Simulation summary

r²SCAN+rVV10 predicts that Rb2HgGeTe4 in I-42m has a total magnetic moment per atom of 0.00 μB/atom.